Computed values

With r²SCAN, we obtain for Zn3Y2 in Immm a mass density of 5.90 g/cm³, an energy relative to competing phases of 75 meV per atom, a crystal binding energy relative to isolated atoms of 2.88 eV atom⁻¹ and a DOS(EF) of 0.78 per eV per atom.

With r²SCAN, we obtain for ordered PbAs0.5P0.5 in Amm2 a mass density of 8.152 g/cm³, a mean nearest-neighbour (NN) spacing of 2.778 Å, a lattice parameter a of 16.94 Å, a unit-cell edge length b of 5.746 Å, a cell parameter along the c axis of 6.534 Å and an average of the 5 shortest interatomic distances from the Pb site of 2.868 Å.

With a learned potential, we obtain for amorphous Si58Sr31Y11 oxide a ρ of 3.367 g/cm³, a number density (ρN) of 67.312 atoms/nm³ and an average cation coordination number of 5.180.

Calculations on MoHg3O4 in P2/c with r2SCAN+rVV10 yield a mass density of 8.00 g/cm³, an energy relative to competing phases of 89 meV per atom and a crystal binding energy relative to isolated atoms of 3.59 eV atom⁻¹.

With r²SCAN, we obtain for ilmenite-type zinc tin trioxide in R-3 a mass density of 6.76 g/cm³, an energy relative to competing phases of 55 meV per atom and a crystal binding energy relative to isolated atoms of 4.37 eV atom⁻¹.

Calculations on Al7CdZr2Ba2 in P-3m1 with r²SCAN yield a mass density of 3.91 g/cm³, a crystal binding energy relative to isolated atoms of 3.82 eV atom⁻¹ and a DOS(EF) of 0.56 per eV per atom.

With r2SCAN+rVV10, we obtain for glassy Zn0.53In0.22Ga0.16Sn0.09O1.28 (remark: a learned potential made the glass) a ρ of 5.98 g/cm³.

With r2SCAN+rVV10, we obtain for glassy B0.56Si0.44O1.72 (remark: a learned potential made the glass) a ρ of 2.061 g/cm³, a Young's modulus E of 39.822 GPa, an average cation coordination number of 3.436, a mean bond length of 1.495 Å and a ΔE_form of -2.728 eV atom⁻¹.

Calculations on Sr2ScO3Cl in C2/m with r2SCAN+rVV10 yield a mass density of 4.35 g/cm³, an energy relative to competing phases of 67 meV per atom and a crystal binding energy relative to isolated atoms of 5.89 eV atom⁻¹.

With r²SCAN, we obtain for melt-quenched amorphous Cu0.5B0.21Al0.18Ti0.11 (remark: a learned potential made the glass) a ρ of 6.288 g/cm³, a mean bond length of 2.515 Å and a ΔE_form of -0.0997 eV atom⁻¹.

Calculations on Zn3Ni12Hf in P4/mmm with r²SCAN yield a mass density of 9.80 g/cm³, an energy relative to competing phases of 23 meV per atom, a crystal binding energy relative to isolated atoms of 4.36 eV atom⁻¹ and a DOS(EF) of 0.63 per eV per atom.

Calculations on V3ICl7 in P3m1 with r2SCAN+U+rVV10 yield a mass density of 3.19 g/cm³.

With r²SCAN, we obtain for half-Heusler RhHfAs in F-43m a mass density of 10.76 g/cm³, a mean nearest-neighbour (NN) spacing of 2.614 Å, a lattice parameter a of 6.036 Å and an average of the 4 shortest interatomic distances from the Hf site of 2.614 Å.

Calculations on In4La3Ge in I4/mcm with r²SCAN (remark: elastically unstable) yield a mass density of 6.87 g/cm³.

With r²SCAN, we obtain for CuY3O5 in P2_1/m a mass density of 4.96 g/cm³, an energy relative to competing phases of 31 meV per atom and a crystal binding energy relative to isolated atoms of 6.67 eV atom⁻¹.

Calculations on glassy hafnium silicon oxynitride (Hf0.73Si0.27O0.839N0.774) with r2SCAN+rVV10 (remark: a learned potential made the glass) yield a ρ of 8.31 g/cm³.

Calculations on CoCu2HoBa2O7 in Pmc2_1 with r2SCAN+U yield a mass density of 6.81 g/cm³.

Calculations on CrVO4 (chromium(III) vanadate) in C2/m with r²SCAN yield a mass density of 4.110 g/cm³, a mean nearest-neighbour (NN) spacing of 1.792 Å, a lattice parameter a of 11.84 Å, a unit-cell edge length b of 3.728 Å, a cell parameter along the c axis of 6.409 Å and a lattice angle β of the conventional cell of 107.6 °.

Calculations on AgBaNa in Cmcm with r²SCAN yield a mass density of 3.93 g/cm³, an energy relative to competing phases of 7 meV per atom, a crystal binding energy relative to isolated atoms of 2.16 eV atom⁻¹ and a DOS(EF) of 0.74 per eV per atom.

With HSE06+D3, we obtain for Li2TeIBr5 in Cm a mass density of 4.116 g/cm³, a mean nearest-neighbour (NN) spacing of 2.673 Å, a lattice parameter a of 6.887 Å, a unit-cell edge length b of 11.83 Å, a cell parameter along the c axis of 6.622 Å and a lattice angle β of the conventional cell of 92.75 °.

Calculations on Na3AsSe3 in R3c with r²SCAN yield a mass density of 3.611 g/cm³, a mean nearest-neighbour (NN) spacing of 2.630 Å, a lattice parameter a of 11.88 Å, a cell parameter along the c axis of 8.590 Å and an average of the 3 shortest interatomic distances from the Na site of 2.954 Å.

With r²SCAN, we obtain for Sn4PtPd3La2 in P-4m2 a mass density of 9.25 g/cm³.

Calculations on Tl2Y6C in Fm-3m with r²SCAN yield a mass density of 6.74 g/cm³, an energy relative to competing phases of 34 meV per atom, a crystal binding energy relative to isolated atoms of 4.52 eV atom⁻¹ and a DOS(EF) of 0.52 per eV per atom.

With r²SCAN, we obtain for melt-quenched amorphous Ti0.59Zr0.24Co0.17 (remark: a learned potential made the glass) a ρ of 5.74 g/cm³.